Calculated properties

compound & space group & method & remark & result \\
\hline
WGaSi & Cmce & r2SCAN & - & unit cell volume (Z = 16) 788.6 Å³; volume per atom 16.43 Å³ \\
Ti$_{2}$Ru$_{6}$C & Fm-3m & MACE-MPA-0 (machine-learned potential) & - & unit cell volume (Z = 4) 487.2 Å³ \\
Mo & - & PET-MAD-S 1.6 (machine-learned potential) & - & unit cell volume 31.62 Å³; number of atoms in the cell 2 \\
Fe$_{2}$Pt$_{2}$Ni$_{3}$ & I4/mmm & PBE & - & conventional cell volume (14 atoms) 178.2 Å³; volume per atom 12.73 Å³ \\
CdI2-type TiTe$_{2}$ & - & HSE06+D3(BJ) & - & volume of the conventional unit cell 73.37 Å³; number of atoms in the cell 3 \\
Ag$_{2}$HgSnS$_{2}$TeSe & P1 & HSE06 & - & unit-cell volume (8 atoms) 222.2 Å³ \\
YCu$_{3}$O$_{3}$ & R-3c & r2SCAN & - & unit cell volume (hexagonal axes) 543.1 Å³; number of atoms in the cell 42 \\
Ba$_{2}$CeRuO$_{6}$ & Fm-3m & SevenNet-0 (machine-learned potential) & - & unit-cell volume 617.1 Å³; number of atoms in the cell 40 \\
AlB3N4 & Pm & GFN1-xTB (tight binding) & - & cell volume (8 atoms) 64.39 Å³ \\
Ta$_{2}$SnO$_{6}$ & C2/m & HSE06 & - & volume of the conventional unit cell (Z = 2) 262.6 Å³; volume per atom 14.59 Å³ \\
Tm$_{5}$Co$_{4}$Ge$_{10}$ & P4/mbm & r2SCAN & - & volume of the unit cell (Z = 2) 652.1 Å³ \\
purple plague (AuAl$_{2}$) & - & LAK & - & unit cell volume (12 atoms) 220.2 Å³; volume per atom 18.35 Å³ \\
RuSiO$_{6}$ & P-1 & r2SCAN+rVV10 & - & volume of the unit cell (Z = 4) 457.0 Å³; volume per atom 14.28 Å³ \\
Ti$_{5}$C$_{6}$ & Cmmm & MACE-MPA-0 (machine-learned potential) & - & conventional cell volume (22 atoms) 218.3 Å³ \\
SrHgSn & P6$_{3}$mc & rev-vdW-DF2 & - & unit cell volume 180.0 Å³; number of formula units Z 2 \\
CuPt$_{3}$Co$_{4}$O$_{8}$ & R-3m & PET-OMAD-S (machine-learned potential) & - & unit cell volume (hexagonal axes) 476.6 Å³; number of formula units Z 3 \\
Nb$_{8}$V$_{2}$Tc$_{4}$O$_{7}$ & P4/mmm & r2SCAN & - & cell volume V 547.3 Å³; number of atoms in the cell 42; volume per atom 13.03 Å³ \\
Mg10Ir19B16 & I-43m & r2SCAN & - & conventional cell volume 1181 Å³; number of atoms in the cell 90 \\
Hf2CuH2 & I4/mmm & LDA & - & unit-cell volume (Z = 2) 113.7 Å³; volume per atom 11.37 Å³ \\
InBP$_{2}$ & P-4m2 & PBEsol & - & cell volume V (8 atoms) 140.3 Å³ \\
Sr$_{2}$PbCl$_{6}$ & P4$_{2}$/mnm & r2SCAN+rVV10 & - & unit cell volume 593.8 Å³; number of atoms in the cell 18 \\
AuAgCu & Imm2 & LDA & - & conventional cell volume (6 atoms) 87.90 Å³ \\
CoPtCu$_{12}$ & R-3 & HSE06 & not the ground state & cell volume (hexagonal axes, Z = 3) 516.8 Å³; volume per atom 12.30 Å³ \\
KFe$_{2}$(HSeO$_{3}$)(SeO$_{3}$)$_{3}$ & P2 & r2SCAN+U & - & volume of the conventional unit cell 561.6 Å³; number of atoms in the cell 40 \\